formula; space group; case; theory; remark; result
eta2-AlCu; -; dilute Sn dopant; DFT-r2SCAN; it replaces Al; "heat of solution at saturation 0.72 eV; change of volume 7.4 Å³ per solute atom"
delta-SnAu; -; dilute Ni dopant; DFT-r2SCAN; it replaces Au; "heat of solution at saturation 0.23 eV; change of volume -13.8 Å³ per solute atom"
NbP; I41md; dilute Y solute; DFT-r2SCAN; it replaces Nb; "heat of solution at saturation 2.70 eV; change of volume 11.4 Å³ per solute atom"
orthorhombic Sc4GeS2; Cmcm; dilute B_S; DFT-r2SCAN; -; "heat of solution at saturation 0.88 eV; change of volume -4.0 Å³ per solute atom"
D03 W3Ta; -; dilute Fe dopant; DFT-r2SCAN; it replaces W; "heat of solution at saturation 0.97 eV; change of volume -3.1 Å³ per solute atom; solute moment 2.5 μB"
LaB2C2; P4/mbm; dilute Cu solute; DFT-r2SCAN; it replaces B; "heat of solution at saturation 2.46 eV; change of volume 13.2 Å³ per solute atom"
cubic IrBaP; P2_13; dilute N_P; DFT-r2SCAN; -; "heat of solution at saturation 2.04 eV; change of volume -16.0 Å³ per solute atom"
YPd5Al2; I4/mmm; dilute Mo solute; DFT-r2SCAN; it replaces Y; "heat of solution at saturation 1.84 eV; change of volume -8.6 Å³ per solute atom; solute moment 1.7 μB"